{"compound": "monoclinic HgGaAlSiAs4", "space_group": "Pc", "method": "r²SCAN+rVV10", "lattice thermal conductivity in its best direction at 300 K by the Boltzmann equation in r2SCAN [W/(m K)]": 6.40, "share of the lattice thermal conductivity in r2SCAN with dispersion forces at 300 K that is left in grains of 50 nm [%]": 34}
{"compound": "Ni2Si(P2O7)2", "space_group": "C2/c", "system": "at 300 K", "method": "r²SCAN+U", "median free path (heat carriers) [nm]": 19, "median speed (heat carriers) [km/s]": 2.9, "median lifetime (heat carriers) [ps]": 5.6}
{"compound": "cubic Ag3TiS4", "space_group": "P-43m", "method": "r²SCAN+rVV10", "states at the Fermi level per eV per atom of its element (Ag 4d)": 0.40, "states at the Fermi level per eV per atom of its element (Ti 3d)": 0.058, "states at the Fermi level per eV per atom of its element (S 3p)": 0.73}
{"compound": "trigonal CsPbBiCl6", "space_group": "P312", "method": "PET-MAD-S 1.6 (machine-learned potential)", "volume [Å³/atom]": 39.3}
{"compound": "cubic Hg3CdTe4", "space_group": "P-43m", "system": "interstitial O atom (O_i)", "method": "r²SCAN+rVV10", "volume that one added O atom takes up [Å³]": -49.0, "change of the cell's net moment with one O atom added [μB]": 0.00}
{"compound": "rhombohedral Ba3Cr2O8", "space_group": "R-3m", "method": "HSEsol", "spin moment of Cr [μB]": 0.74}
{"compound": "monoclinic Na3RbAg2Bi2", "space_group": "Pm", "method": "HSE06", "lowest optical phonon at the zone centre (negative if imaginary) [cm⁻¹]": 44.42}
{"compound": "hexagonal Laves phase MgCo2", "method": "r2SCAN", "bulk modulus [GPa]": 124}